{"formula": "orthorhombic Fe3CoNi3", "sg": "#44", "xc": "EAM (force field)", "unit cell volume [Å³]": 157.3, "number of atoms in the cell": 14, "volume per atom [Å³]": 11.24}
{"formula": "cubic NiRuSb6", "sg": "#201", "xc": "r2SCAN", "unit cell volume (32 atoms) [Å³]": 785.6}
{"formula": "BeSb2", "sg": "R-3m", "xc": "r2SCAN+rVV10", "unit cell volume (hexagonal axes) [Å³]": 246.3, "number of formula units Z": 3, "volume per atom [Å³]": 27.37}
{"formula": "Ti3Mo2", "sg": "R-3m", "xc": "PBEsol", "unit cell volume (hexagonal axes) [Å³]": 235.7, "number of formula units Z": 3}